Simulation summary

Q: What does r²SCAN give for Mn4RhTi5 in P4/mmm?
A: The DOS(E_F) is 0.67 per eV per atom.

Q: What does r2SCAN+U give for F3FeRb in Cmmm?
A: The Néel temperature is 100 K, the molecular-field ordering temperature is 141 K, the paramagnetic Curie–Weiss temperature is -151 K, the energy span of the magnon dispersion is 18 meV and the speed of the fastest magnons is 6.8 km/s.
In the lab, F3FeRb (Pm-3m) shows a Néel temperature of 102 K (Mossbauer spectroscopy) and a Curie-Weiss temperature of -88 K.

Task: estimate the r²SCAN result for OTi in Pm-3m.
Answer: maximum atomic magnetic moment μ_max 0.22 μB, saturation magnetic polarisation J_s 0.21 T, magnitude of the spin polarization at the Fermi level 14 % and energetic preference for ferromagnetism over the lowest-lying alternative ordering 7.4 meV per magnetic atom

Task: estimate the PET-OMat-S (machine-learned potential) result for zinc-blende GaN in F-43m (+3% biaxial strain in the (110) plane, other dimensions held).
Answer: E_strain 25.57 meV per atom and average in-plane stress (σ_xx + σ_yy)/2 (tensile > 0) 10.85 GPa

Q: What does r2SCAN+rVV10 give for Fe2P-type BaCl2?
A: The shear modulus is 17.3 GPa, the elastic modulus is 45.2 GPa, the Poisson ratio is 0.31, the ρ_calc is 4.00 g/cm³, the bulk modulus B is 39.4 GPa and the A^U is 0.07.
As measured, BaCl2 (Pnma) has a density of 3.9 g/cm³ (given as relative density) and a bulk modulus of 47.2 GPa.

Task: estimate the r2SCAN+rVV10 shifted to the HSE06 gap result for Ba2GeP2 in P21/c.
Answer: n(589 nm) nearly ⊥ bc 2.60, refractive index along the b axis at 589 nm 3.39 and index of refraction at 589 nm for light polarized 4° from the c-axis 4.26

Q: What does r2SCAN+rVV10 give for Ag2Ga2SeTe3 in C2?
A: The electron effective mass at 10° from the a axis is 0.087 m₀, the effective mass of electrons at an angle of 10° to the normal of the ab plane is 0.099 m₀ and the conduction-band effective mass along b is 0.11 m₀.

Q: What does PBEsol+SOC give for In3IrRhZr3 in P-6?
A: The electron-phonon coupling strength is 0.30, the Σλ_ν/λ for the three lowest phonon branches (ν = 1–3) is 22 %, the critical temperature for superconductivity is 0.00 K, the anisotropic superconducting transition temperature is 0.00 K, the electronic specific heat coefficient γ including electron-phonon enhancement is 9.7 mJ/(K² mol of formula units) and the electronic density of states N(E_F) for both spin directions is 0.40 per eV per atom.

Task: estimate the r2SCAN+rVV10 with HSE06 band edges result for a Fe_Sn center in As3PSn2Zn2 in C2 (in the growth that favours it most).
Answer: formation energy (charge 0, Fermi level at VBM) 1.93 eV, formation energy (charge -1, Fermi level at VBM) 2.09 eV, formation energy (charge -2, Fermi level at VBM) 3.08 eV and formation energy (charge -3, Fermi level at VBM) 4.91 eV

Q: What does r2SCAN+U give for MoNpO6Sc in P42nm?
A: The saturation magnetic polarisation J_s is 0.41 T.

Task: estimate the r²SCAN result for epsilon-Ti2N in P42/mnm.
Answer: wavenumber shift per unit pressure of the highest-lying mode 4.7 cm-1/GPa, Grüneisen parameter of the highest-frequency mode 1.57, lowest Grüneisen parameter among modes from 50 cm-1 upward -1.5 and B 216 GPa

Task: estimate the MACE-MPA-0 (machine-learned potential) result for Co2FeGe4 in C2/m (+0.8% biaxial strain in the (001) plane).
Answer: E_strain 0.896 meV per atom and average in-plane stress (σ_xx + σ_yy)/2 (tensile > 0) 1.214 GPa

Q: What does r2SCAN+U give for Br8CuTl2U in P2/m?
A: The conduction-band effective mass along b is 0.79 m₀ and the effective electron mass in the a direction is 14 m₀.

Q: What does r2SCAN+rVV10 give for Br2Cl4GeRb2 in I4/mmm?
A: The main component V_zz of the EFG tensor at Rb is 0.61 ×10²¹ V/m², the (V_xx − V_yy)/V_zz at the Rb site is 0.00, the Rb NQCC (absolute value) is 1.97 MHz, the highest nuclear quadrupole resonance frequency of rubidium is 0.987 MHz, the main component V_zz of the EFG tensor at Ge is -0.24 ×10²¹ V/m² and the (V_xx − V_yy)/V_zz at the Ge site is 0.00.

Q: What does r2SCAN+rVV10 give for AuGaSe2 in Cc?
A: The square root of the a-axis mean-square displacement of Au at 298 K is 0.133 Å, the r.m.s. amplitude of vibration of gold parallel to the b axis at 298 K is 0.129 Å, the u_rms,∥c(Au, 298 K) is 0.172 Å, the square root of the a-axis mean-square displacement of Ga at 298 K is 0.106 Å, the r.m.s. amplitude of vibration of gallium parallel to the b axis at 298 K is 0.115 Å and the u_rms,∥c(Ga, 298 K) is 0.116 Å.

Q: What does r2SCAN+rVV10 give for SrC in C2/m?
A: The average Bader volume per Sr atom is 34.8 Å3 and the average Bader volume per C atom is 19.7 Å3.

Task: estimate the r²SCAN result for rocksalt ScSe in Fm-3m.
Answer: α²F-weighted log-average phonon energy from r2SCAN 8.0 meV, defect-free London length λ_L with the r2SCAN functional 51 nm, clean-limit coherence length (r2SCAN) 31 nm and Fermi-surface variation of the superconducting energy gap Δ calculated with r2SCAN 62 %

Q: What does r²SCAN give for Ag substituting for Pd (site 3 of 4) in Pd20Te7 in R-3 (1 in 20)?
A: The ΔE_sub is 0.35 eV.

Task: estimate the r²SCAN result for CeNa8O6 in R-3.
Answer: splitting of the top two valence bands 0.00 eV

Task: estimate the the RPA on formation and cohesion (on r2SCAN's orbitals) result for Hf2N3Y2 in C2/m.
Answer: RPA cohesive energy 6.66 eV/atom and formation energy from exact exchange plus RPA correlation (EXX+RPA) -1.58 eV/atom

Task: estimate the r2SCAN with HSE06 band edges result for Al on Nb's site in BaAlNbO5 in C2/c.
Answer: (2-/1-) double acceptor level above the valence band 1.99 eV and (2-/1-) double acceptor level below the conduction band 2.49 eV

Q: What does r²SCAN give for HfPd6Al in P4/mmm?
A: The DOS(E_F) (with SOC) is 0.32 per eV per atom.

Task: estimate the r²SCAN result for CaGa8Rh4 in I4/mmm.
Answer: calculated E_gap 0.00 eV

Q: What does r2SCAN+rVV10 with HSE06 band edges give for a V_Se center in GaSe in C2/m (site 4i at 0.34 0 0.94) (remark: further charges may be stable)?
A: The number of unpaired electrons (q = +2) is 0.00, the number of unpaired electrons (q = 0) is 0.00, the number of unpaired electrons (q = -1) is 1 and the number of unpaired electrons (q = -2) is 0.00.

Q: What does DD-RSH-CAM give for a Li_Cd center in CdCl4Rb2 in I4/mmm (remark: further charges may be stable)?
A: The (0/1+) donor level above the valence band is 1.81 eV, the (0/1+) donor level below the conduction band is 5.17 eV, the (1-/0) acceptor level above the valence band is 2.08 eV and the (1-/0) acceptor level below the conduction band is 4.91 eV.

Task: estimate the r²SCAN result for ordered Sr0.25Ca0.75Ag in P4/mmm.
Answer: d_NN(Ca–Ag) 3.17 Å and d_NN(Sr–Ag) 3.31 Å

Q: What does r²SCAN give for K2O12P4Sr in I-4?
A: The position of the strongest Raman peak is 1158 1/cm, the percentage contribution of the strongest mode to the total integrated Raman intensity is 24, the scattering efficiency per unit path length and solid angle of the strongest Raman peak is 36 ×10⁻⁹ per cm per sr, the Raman efficiency (total) is 150 ×10⁻⁹ per cm per sr and the mean ε_∞ is 2.35.

Q: What does r²SCAN give for Au2Ca2In in P4/mbm?
A: The Au–Au nearest-neighbor distance is 2.85 Å, the d_NN(Ca–Au) is 2.96 Å and the d_NN(Au–In) is 3.08 Å.

Task: estimate the optB88-vdW result for Au3Sc4Zn in P4/mmm.
Answer: volume 19.0 Å3/atom

Task: estimate the HSE06 with spin-orbit coupling where it matters, over all directions result for AuCd2GaSe4 in Cm.
Answer: average electron effective mass 0.09 m₀

Q: What does HSE06 give for the (110) face of Pt4Rh4V in I4/mmm (5.8 Å film)?
A: The electronic density of states near the Fermi level (within about 0.2 eV) is 0.658 states/eV per atom.

Task: estimate the r2SCAN with HSE06 band edges result for a H_i center in Ge3O4 in P42/mbc.
Answer: full width at half maximum of the emission band at 300 K for electron capture at charge 0 0.64 eV